First-principles data

At the r2SCAN+rVV10 level, Bi2Sb2TeSe5 (space group Pm) shows a cell volume of 291.5 Å³, a number of atoms in the cell of 10 and a volume per atom of 29.15 Å³. According to r2SCAN+rVV10, SiGe (space group P63/mmc, No. 194) has a cell volume (4 atoms) of 70.94 Å³. According to DFT (LDA), RuNO2F6 (space group Cmmm, No. 65) has a cell volume (Z = 2) of 234.5 Å³ and a volume per atom of 11.72 Å³. According to r2SCAN+rVV10, NbMnS4 (space group P2/m, No. 10) has a cell volume (6 atoms) of 119.2 Å³ and a volume per atom of 19.86 Å³. At the PET-MAD-S 1.6 (machine-learned potential) level, PdRaCl6 (space group R-3m, No. 166) shows a cell volume (hexagonal axes, 24 atoms) of 649.6 Å³ and a volume per atom of 27.07 Å³. According to r2SCAN+rVV10, Mo3Co3N (space group Fd-3m) has a cell volume of 1324 Å³ and a number of atoms in the cell of 112. According to PET-OMAD-S (machine-learned potential), Zn2Ca2SiAs (space group P-6m2, No. 187) has a cell volume of 124.9 Å³ and a number of formula units Z of 1. At the DFT-HSE06 level, Hf2Sc3N4 (space group R-3m, No. 166) shows a cell volume (hexagonal axes) of 347.1 Å³, a number of formula units Z of 3 and a volume per atom of 12.86 Å³. At the r2SCAN+D3(BJ) level, ZnP2 (space group Pna21) shows a cell volume (12 atoms) of 231.9 Å³. According to DFT-HSE06, W3Mo3Al2C4 (space group P-3m1) has a cell volume of 147.3 Å³ and a number of atoms in the cell of 12. According to r2SCAN+rVV10, perovskite ZrBaS3 has a cell volume (Z = 4) of 497.2 Å³ and a volume per atom of 24.86 Å³. At the DFT-r2SCAN level, Bi2Pt2Li3Na (space group P-4m2, No. 115) shows a cell volume of 144.8 Å³, a number of formula units Z of 1 and a volume per atom of 18.10 Å³. At the PET-MAD-S 1.6 (machine-learned potential) level, tetragonal TiPbO3 shows a cell volume (Z = 1) of 65.36 Å³. At the rev-vdW-DF2 level, GeSbSe (space group P-3m1) shows a cell volume of 160.4 Å³ and a number of formula units Z of 2. At the r2SCAN+rVV10 level, InLaBaSe4 (space group P21/m, No. 11) shows a cell volume of 426.7 Å³ and a number of atoms in the cell of 14. At the DFT-PBE level, hcp Ag shows a cell volume of 35.71 Å³ and a number of atoms in the cell of 2.